PBEsol predicts that neutral Brᵢ in rhombohedral Tl₂InBiBr₆ in R3 (simulation box of 30 atoms) has a largest atomic shift in the host crystal of 2.863 angstrom.
r2SCAN gives neutral V(Ir) (site 1 of 3) in orthorhombic Ti₆WIr₅ in Cmmm (simulation box of 36 atoms) a largest atomic shift in the host crystal of 0.104 angstrom.